DFT results

We ran r2SCAN+rVV10 on As1 La1 Mg2 S5 (C2) and found that its cell volume V is 2978 Å³ and its number of atoms in the cell is 144.

We ran r2SCAN+rVV10 on Bi2 O7 Ru1 (P-1) and found that its cell volume V (Z = 4) is 551.2 Å³.

We ran r2SCAN+U on chromium dioxide (Pbcn) and found that its cell volume V (Z = 4) is 112.4 Å³.

When TiO(NO3)2 (P21/m) is calculated with r2SCAN+U+rVV10, the cell volume V (20 atoms) is 240.6 Å³ and the volume per atom is 12.03 Å³.

We ran MACE-MPA-0 (machine-learned potential) on Cs2PtCl6 (Fm-3m) and found that its cell volume V (Z = 4) is 1224 Å³.

When Hf1 Sn2 V2 Zr1 (Cmcm) is calculated with r²SCAN, the cell volume V is 464.8 Å³ and the number of formula units Z is 4.

When Ba1 Co1 H6 Na1 (P6₃mc) is calculated with r²SCAN, the cell volume V (18 atoms) is 204.7 Å³.

We ran GGA-PBE on Ba4 O8 Pb1 Sn1 (Cmmm) and found that its cell volume V is 492.4 Å³ and its number of atoms in the cell is 28.

We ran PET-OMat-S (machine-learned potential) on luzonite-type In₃GaAs₄ (P-43m) and found that its cell volume V (8 atoms) is 225.2 Å³.

When La3 S7 Ti1 Zn1 (P6₃) is calculated with r²SCAN, the cell volume V (24 atoms) is 560.9 Å³.

We ran HSE on B3 Cr1 (R-3m) and found that its cell volume V (hexagonal axes) is 185.0 Å³ and its number of formula units Z is 6.

When kappa-carbide Co₃AlC is calculated with HSEsol, the cell volume V is 47.98 Å³ and the number of atoms in the cell is 5.